DFT results

Crystal & Space group & Theory & Result \\
\hline
IrLa & Cmcm, orthorhombic & r2SCAN meta-GGA & distance to the convex hull 61 meV per atom; atomisation energy per atom 6.27 eV/atom; DOS(E$_F$) 0.20 per eV per atom; unrenormalized Sommerfeld coefficient γ$_0$ 0.96 mJ/(mol K²); crystallographic density D$_x$ 11.46 g/cm3; E$_{form}$ (SOC) -0.705 eV/atom \\
O$_{16}$Rh$_3$Sr$_8$Ta & I-4, tetragonal & r2SCAN meta-GGA & distance to the convex hull 2 meV per atom; atomisation energy per atom 5.53 eV/atom; DOS(E$_F$) 0.24 per eV per atom; unrenormalized Sommerfeld coefficient γ$_0$ 15.4 mJ/(mol K²); crystallographic density D$_x$ 6.17 g/cm3; E$_{form}$ (SOC) -2.529 eV/atom \\
Ga$_2$Nb$_2$Ta & P4/mbm, tetragonal & r2SCAN meta-GGA & distance to the convex hull 0.0 meV per atom; atomisation energy per atom 5.75 eV/atom; DOS(E$_F$) 0.35 per eV per atom; unrenormalized Sommerfeld coefficient γ$_0$ 4.10 mJ/(mol K²); crystallographic density D$_x$ 10.12 g/cm3; E$_{form}$ (SOC) -0.448 eV/atom \\
BC$_2$Ta$_4$ & Cmcm, orthorhombic & r2SCAN meta-GGA & distance to the convex hull 74 meV per atom; atomisation energy per atom 8.29 eV/atom; DOS(E$_F$) 0.33 per eV per atom; unrenormalized Sommerfeld coefficient γ$_0$ 5.39 mJ/(mol K²); crystallographic density D$_x$ 14.5 g/cm3; E$_{form}$ (SOC) -0.692 eV/atom \\
GdYMn2Cl2 & P3m1 & r²SCAN+rVV10 & distance to the convex hull 66 meV per atom; atomisation energy per atom 4.24 eV/atom; DOS(E$_F$) 0.27 per eV per atom; unrenormalized Sommerfeld coefficient γ$_0$ 3.84 mJ/(mol K²); crystallographic density D$_x$ 5.03 g/cm3 \\
Co$_5$Ni & C2/m, monoclinic & r2SCAN meta-GGA & distance to the convex hull 24 meV per atom; atomisation energy per atom 4.70 eV/atom; DOS(E$_F$) 0.86 per eV per atom; unrenormalized Sommerfeld coefficient γ$_0$ 12.18 mJ/(mol K²); crystallographic density D$_x$ 9.10 g/cm3 \\
AsNdPd & P6$_3$/mmc, hexagonal & r2SCAN meta-GGA & distance to the convex hull 0.0 meV per atom; DOS(E$_F$) 0.28 per eV per atom; unrenormalized Sommerfeld coefficient γ$_0$ 1.95 mJ/(mol K²); crystallographic density D$_x$ 8.39 g/cm3 \\
AuInPt$_2$ & P4/mmm, tetragonal & r2SCAN meta-GGA & distance to the convex hull 11 meV per atom; atomisation energy per atom 4.67 eV/atom; DOS(E$_F$) 0.20 per eV per atom; unrenormalized Sommerfeld coefficient γ$_0$ 1.88 mJ/(mol K²); crystallographic density D$_x$ 17.39 g/cm3; E$_{form}$ (SOC) -0.354 eV/atom \\